formula & symmetry & functional & result \\
\hline
GaScCdSe$_2$Te$_2$ & C2, #5 & GGA-PBEsol & unit cell volume 428.2 Å³; number of formula units Z 2 \\
Ti$_5$C$_3$As$_2$ & R$\bar{3}$m, #166 & r²SCAN & unit cell volume (hexagonal axes, Z = 3) 378.0 Å³ \\
Ga$_3$Ce$_3$Ge$_2$O$_{10}$S$_3$ & P$\bar{6}$2c, #190 & rev-vdW-DF2 & unit cell volume 656.9 Å³; number of atoms in the cell 42; volume per atom 15.64 Å³ \\
ThCo2Ge2 & I4/mmm & r²SCAN & unit cell volume 166.8 Å³; number of formula units Z 2; volume per atom 16.68 Å³ \\
WGd$_2$O$_6$ & P2/c, #13 & r²SCAN & unit cell volume (Z = 2) 239.2 Å³; volume per atom 13.29 Å³ \\
CaInO(AsO4) & P-1 & r²SCAN+U+rVV10 & unit cell volume (Z = 4) 432.3 Å³ \\
Pd$_2$YAg & P4/mmm, #123 & r²SCAN & unit cell volume (4 atoms) 73.86 Å³ \\
Al$_3$WHf$_2$ & R$\bar{3}$m, #166 & SevenNet-l3i5 (machine-learned potential) & unit cell volume (hexagonal axes, 18 atoms) 315.4 Å³ \\